Calculated properties

Q: What does DFT (r2SCAN) give for AgAu4In [C2/m]?
A: The C11 is 159 GPa, the C12 is 117 GPa, the C13 is 105 GPa, the C22 is 155 GPa, the C23 is 117 GPa and the C33 is 161 GPa.